Computed values

MACE-MPA-0 (machine-learned potential) predicts that UCuSn (space group P63/mmc) has a volume of the conventional unit cell of 120.8 Å³, a number of atoms in the cell of 6 and a volume per atom of 20.14 Å³.
PBEsol predicts that TiRu2PtAl2 (space group Cmmm) has a unit-cell volume (Z = 2) of 165.3 Å³ and a volume per atom of 13.77 Å³.
PBEsol predicts that In$_2$LaN$_3$ (space group P-3m1) has a unit-cell volume of 85.50 Å³ and a number of atoms in the cell of 6.
rVV10 gives SnTi$_2$S$_4$Te$_2$ (space group Cm) a unit-cell volume of 450.8 Å³ and a number of formula units Z of 2.
r2SCAN gives MnInSn (space group Pmmm) a unit cell volume of 136.9 Å³, a number of formula units Z of 2 and a volume per atom of 22.82 Å³.
PET-OMat-S (machine-learned potential) predicts that NiFe$_7$ (space group P-6m2) has a cell volume V (8 atoms) of 83.02 Å³ and a volume per atom of 10.38 Å³.
HSE06 predicts that Co$_2$WB$_4$ (space group Immm) has a volume of the unit cell (Z = 2) of 112.2 Å³ and a volume per atom of 8.014 Å³.
r2SCAN gives Ti$_7$B$_{12}$ (space group Immm) a volume of the conventional unit cell of 339.7 Å³ and a number of formula units Z of 2.
r2SCAN predicts that ordered AlP$_{0.25}$Sb$_{0.75}$ (space group I-42m) has a cell volume V of 430.8 Å³ and a number of atoms in the cell of 16.
r2SCAN gives NiHf$_2$ (space group I4/mcm) a volume of the conventional unit cell (Z = 4) of 212.7 Å³ and a volume per atom of 17.72 Å³.
HSE06 predicts that Cu$_2$K$_2$SiC$_3$ (space group I4mm) has a cell volume V of 426.5 Å³, a number of atoms in the cell of 16 and a volume per atom of 26.66 Å³.
LDA gives Cd3PbTe4 (space group Pmm2) a unit-cell volume (8 atoms) of 282.7 Å³.
r2SCAN gives FeSi3 (space group P2/m) a unit cell volume (Z = 2) of 106.3 Å³ and a volume per atom of 13.29 Å³.
r2SCAN predicts that CaMgPb (space group Pnma) has a unit cell volume (12 atoms) of 331.7 Å³.
r2SCAN predicts that Co$_2$YGe$_2$ (space group I4/mmm) has a volume of the unit cell (10 atoms) of 157.9 Å³.
vdW-DF gives SnIn$_4$Sb (space group P4mm) a volume of the unit cell of 196.4 Å³ and a number of atoms in the cell of 6.
PBEsol gives NbLa$_3$O$_7$ (space group Cmcm) a cell volume V (44 atoms) of 642.4 Å³.
r2SCAN gives Hf3SnO8 (space group P-1) a cell volume (24 atoms) of 279.6 Å³.
BEEF-vdW predicts that PbFeO$_4$B (space group Pnma) has a unit cell volume of 365.4 Å³ and a number of atoms in the cell of 28.
r2SCAN+rVV10 gives Re$_2$BrCl$_8$ (space group C2/m) a cell volume V (Z = 2) of 583.0 Å³.
r2SCAN predicts that GaTi$_2$Si$_3$ (space group Amm2) has a unit-cell volume (12 atoms) of 174.7 Å³.
r2SCAN gives Pt$_3$Re (space group R-3m) a volume of the conventional unit cell (hexagonal axes, 12 atoms) of 180.7 Å³.
PBEsol predicts that Pt2Co3Si4 (space group P3m1) has a unit-cell volume of 121.4 Å³ and a number of formula units Z of 1.
HSE06 gives Zn$_3$Sn$_2$Te$_2$O$_3$ (space group P1) a unit cell volume of 211.9 Å³ and a number of formula units Z of 1.